With r²SCAN+rVV10 shifted to the HSE06 gap, we obtain for Zr₂At₃Br₃ (space group P6̄2m) a zero-frequency electronic refractive index of 2.78, a high-frequency dielectric constant of 7.74, a long-wavelength birefringence of 1.368, a Δn at 589 nm of 1.338, an energy at which direct absorption first reaches 1 per micrometre of 1.26 eV and a calculated optical absorption onset relative to Eg of 0.47 eV. With r²SCAN shifted to the HSE06 gap, we obtain for CsKCeF₆ (space group P3̄1c) a zero-frequency electronic refractive index of 1.42, a high-frequency dielectric constant of 2.01, a real refractive index (589 nm) of 1.43, a long-wavelength birefringence of 0.021, a Δn at 589 nm of 0.023 and an Abbe coefficient of 51. With r²SCAN shifted to the HSE06 gap, we obtain for lithium monophosphide (space group P2₁2₁2₁) a zero-frequency electronic refractive index of 2.96, a high-frequency dielectric constant of 8.75, a real refractive index (589 nm) of 3.55, a long-wavelength birefringence of 0.140, a Δn at 589 nm of 0.303 and an energy at which direct absorption first reaches 1 per micrometre of 1.89 eV. With r²SCAN+rVV10 shifted to the HSE06 gap, we obtain for PrTeCl (space group P4/nmm) a zero-frequency electronic refractive index of 2.82, a high-frequency dielectric constant of 7.97, a real refractive index (589 nm) of 3.10, a long-wavelength birefringence of 0.216, a Δn at 589 nm of 0.298 and an energy at which direct absorption first reaches 1 per micrometre of 1.35 eV. Calculations on Na₃LiTl₄Br₈ (space group R3̄m) with r²SCAN+rVV10 shifted to the HSE06 gap yield a zero-frequency electronic refractive index of 2.01, a high-frequency dielectric constant of 4.04, a real refractive index (589 nm) of 2.09, a long-wavelength birefringence of 0.087, a Δn at 589 nm of 0.104 and an Abbe coefficient of 18. Calculations on Na4ScNp3S8 (space group R-3m) with r²SCAN shifted to the HSE06 gap yield a zero-frequency electronic refractive index of 2.58, a high-frequency dielectric constant of 6.68, a real refractive index (589 nm) of 2.98, a long-wavelength birefringence of 0.557, a Δn at 589 nm of 0.976 and an energy at which direct absorption first reaches 1 per micrometre of 1.26 eV. Calculations on K₂Ag₂CaCl₆ (space group C2/m) with r²SCAN+rVV10 shifted to the HSE06 gap yield a zero-frequency electronic refractive index of 1.70, a high-frequency dielectric constant of 2.89, a real refractive index (589 nm) of 1.73, a long-wavelength birefringence of 0.058, a Δn at 589 nm of 0.062 and an Abbe coefficient of 37. With r²SCAN+rVV10 shifted to the HSE06 gap, we obtain for C₂₂H₁₆N₂O₁₄ (space group P1̄) a zero-frequency electronic refractive index of 1.81, a high-frequency dielectric constant of 3.29, a real refractive index (589 nm) of 1.88, a long-wavelength birefringence of 0.427, a Δn at 589 nm of 0.501 and an Abbe coefficient of 15.